Formula	Symmetry	Case	Method	Remark	Result
Al2Mn	Cmcm, orthorhombic	(010) surface plane, outermost layer Al, subsurface Mn	r²SCAN	-	direction-averaged surface stress (tensile positive) 1.5 N/m
CuZn2AlS4	I-42m	Dy on Cu's site, in the growth that favours it most	r2SCAN with HSE06 band edges	further charges may be stable	formation energy E_f of the defect with charge +1 for a Fermi level at the top of the valence band 2.14 eV; formation energy E_f of the defect with charge -1 for a Fermi level at the top of the valence band 7.43 eV
OsMoTa2	Fm-3m, cubic	-	r²SCAN	-	B_0 280 GPa
CmOAt	P4/nmm, tetragonal	-	r2SCAN+rVV10	-	m_e* (DOS) 3.5 m0; 300 K effective density of conduction-band states N_C 1.6e+20 cm^-3; ΔE to next CB (same spin) 0.03 eV; valence-band hole effective mass 0.74 m0; m*_DOS,h 5.2 m0; effective valence band density of states (300 K) 3e+20 cm^-3
AlSeO4F	C2/c, monoclinic	-	r²SCAN	-	convex hull distance ΔE_hull 0.0 meV atom⁻¹; cohesive energy E_c 4.52 eV/atom; volumetric mass density 3.74 g/cm3
PrB2C2	P4/mbm	-	r²SCAN	-	Pr 5d projected DOS at the Fermi level (states/eV per Pr atom) 0.55; B 2p projected DOS at the Fermi level (states/eV per B atom) 0.11; C 2p projected DOS at the Fermi level (states/eV per C atom) 0.064
ScNaO2	R-3m, rhombohedral	-	r²SCAN	-	formation energy -2.8 eV/atom
RhY2Si2	C2/m, monoclinic	isolated P solute atom	r²SCAN	it replaces Si	dissolution enthalpy under solute-saturated conditions 0.93 eV; solute relaxation volume -3.0 Å³ per solute atom
hexacyanocobaltic acid (CoC6N6H3)	P-31m, trigonal	-	r²SCAN	-	second-order elastic constant C11 76.3 GPa; second-order elastic constant C12 25.1 GPa; second-order elastic constant C13 71.4 GPa; second-order elastic constant C33 132 GPa; second-order elastic constant C44 77.6 GPa; second-order elastic constant C15 38.6 GPa
SrHf0.75Sn0.25O3	I4/mcm	random alloy	r²SCAN	The cell didn't keep the structure that is given, since the atoms of one kind of site moved 0.32 Å together, so its values are those of a distorted form	mixing energy per atom (ΔE_mix) -8.8 meV atom⁻¹; Ω (regular solution model) -0.234 eV per shared site; volumetric mass density 7.32 g/cm3; deviation from Vegard's law, (V − V_Vegard)/V_Vegard 0.1 %
Fe4CoLa2Sr3O15	R-3m, rhombohedral	-	r2SCAN+U	-	shear modulus G 98.7 GPa; modulus of elasticity 249 GPa; Poisson ratio 0.26; volumetric mass density 6.11 g/cm3; bulk modulus 174 GPa; universal anisotropy index (5G_V/G_R + K_V/K_R − 6) 0.06
Cu3Pd4	R-3m, rhombohedral	-	r²SCAN	-	real relative permittivity (n² − k²) at 633 nm -10; imaginary permittivity ε″ at 633 nm 16